First-principles data

| Formula | Space group | Theory | Remark | Result |
|---|---|---|---|---|
| L10 NiFe | P4/mmm | EAM (force field) | - | unit cell volume 22.67 Å³; number of formula units Z 1; volume per atom 11.33 Å³ |
| K$_{2}$AcLaTe$_{4}$ | P2/m | MACE-MPA-0 (machine-learned potential) | - | unit cell volume (8 atoms) 329.0 Å³ |
| In$_{2}$Ga$_{2}$AsSb$_{3}$ | Pm | DFT (PBEsol) | - | unit cell volume 238.8 Å³; number of formula units Z 1 |
| half-Heusler LiAlSi | - | r2SCAN meta-GGA | - | unit cell volume (Z = 4) 207.2 Å³; volume per atom 17.27 Å³ |
| Ta$_{3}$NbIr$_{8}$ | P3m1 | DFT (PBEsol) | - | unit cell volume 188.1 Å³; number of formula units Z 1 |
| ReO3-type WO$_{3}$ | - | DFT-LDA | - | unit cell volume (Z = 1) 54.47 Å³ |
| Au4Cu2Li3 | C2/m | r2SCAN+SOC | - | unit cell volume 262.9 Å³; number of atoms in the cell 18; volume per atom 14.61 Å³ |
| CdMnS2 | P3m1 | DFT (PBE) | not the ground state | unit cell volume 96.94 Å³; number of atoms in the cell 4; volume per atom 24.23 Å³ |
| Sr$_{2}$Mg$_{3}$ | Fdd2 | r2SCAN meta-GGA | - | unit cell volume 1417 Å³; number of formula units Z 8; volume per atom 35.43 Å³ |
| Ta$_{9}$As | Cmcm | r2SCAN+rVV10 | - | unit cell volume (Z = 4) 707.2 Å³ |
| Hf4ZnC2N | R-3m | r2SCAN meta-GGA | - | unit cell volume (hexagonal axes) 333.8 Å³; number of atoms in the cell 24; volume per atom 13.91 Å³ |
| Sc2InGa3N6 | Amm2 | DFT (PBE) | - | unit cell volume (24 atoms) 265.1 Å³; volume per atom 11.04 Å³ |